First-principles data

| formula | symmetry | theory | result |
|---|---|---|---|
| Ni5SbS2 | I4/mmm | r²SCAN | unit cell volume 237.4 Å³; number of formula units Z 2 |
| NiB | C2/m | GGA-PBEsol | volume of the unit cell (8 atoms) 68.78 Å³ |